DFT results

According to DFT-r2SCAN, cubic Laves phase V₂Hf has a unit cell volume (Z = 8) of 387.4 Å³. At the r2SCAN+rVV10 level, C16H13N3O5S (P-1) shows a unit cell volume of 723.5 Å³, a number of formula units Z of 2 and a volume per atom of 9.520 Å³. At the SevenNet-l3i5 (machine-learned potential) level, gupeiite (triiron silicide) shows a unit cell volume of 175.9 Å³ and a number of formula units Z of 4. According to PET-OMAD-S (machine-learned potential), AlIn₄P₅ (#160) has a cell volume V (hexagonal axes) of 730.7 Å³ and a number of formula units Z of 3. According to DFT (LDA), MgHfO3 (R-3) has a cell volume V (hexagonal axes, Z = 6) of 333.2 Å³. According to DFT-r2SCAN, ZnRe₆Mo₂W₃Hf₆ (#166) has a volume of the conventional unit cell (hexagonal axes, 54 atoms) of 938.5 Å³ and a volume per atom of 17.38 Å³. According to DFT-r2SCAN, orthorhombic inverse perovskite Sr₃SiO has a cell volume V (20 atoms) of 513.2 Å³ and a volume per atom of 25.66 Å³. According to DFT-r2SCAN, In₈Co (#189) has a conventional cell volume (Z = 1) of 211.1 Å³. At the optPBE-vdW level, RhRuMo₄W₂ (#47) shows a cell volume of 125.3 Å³ and a number of formula units Z of 1. According to DFT-r2SCAN, W₂OsTe₄ (#2) has a unit cell volume of 364.1 Å³ and a number of formula units Z of 2. According to DFT-PBEsol, vanadium (#223) has a cell volume V of 105.8 Å³, a number of atoms in the cell of 8 and a volume per atom of 13.22 Å³. At the DFT-r2SCAN level, Al₃YN₄ (#186) shows a unit cell volume (Z = 2) of 194.1 Å³. According to DFT-PBEsol, MnPdCoNi5 (Amm2) has a unit cell volume (16 atoms) of 180.3 Å³. At the DFT-r2SCAN level, Ga₂Au₂SiO₄ (#1) shows a unit cell volume (Z = 8) of 1034 Å³. According to DFT-PBEsol, La2SnGe2 (P4/mbm) has a unit cell volume of 255.2 Å³ and a number of formula units Z of 2. At the DFT-r2SCAN level, ZnNiBaGe₂ (#22) shows a unit cell volume of 410.3 Å³ and a number of formula units Z of 4.